1. CsF7Rb2Ti (P4/mbm): r2SCAN Ti–F nearest-neighbor distance 1.87 Å, Rb–F nearest-neighbor distance 2.81 Å, Cs–F nearest-neighbor distance 2.99 Å
2. GdPt2Si (Pnma): r2SCAN electric field gradient Vzz at Gd -8.79 ×10²¹ V/m², ηQ(Gd) 0.30, magnitude of CQ(Gd) 270 MHz, frequency of the uppermost Gd NQR line 137 MHz, electric field gradient Vzz at Si 1.75 ×10²¹ V/m²
3. MoS2Se4W2 (P3m1): HSE06 + spin-orbit coupling ratio of electrical conductivity to relaxation time at 600 K without doping 0.0014 ×10¹⁸ per Ω m s, ratio of electrical conductivity to relaxation time at 900 K without doping 0.034 ×10¹⁸ per Ω m s
4. Sr2BiMgO6 (P21/c): r2SCAN 6s orbital population per Bi atom (occupied states) 0.9, occupied Bi 6s band centre relative to EF -8.26 eV, 6p orbital population per Bi atom (occupied states) 1.1, occupied Bi 6p band centre relative to EF -3.67 eV, 2p orbital population per O atom (occupied states) 5.1, occupied O 2p band centre relative to EF -1.49 eV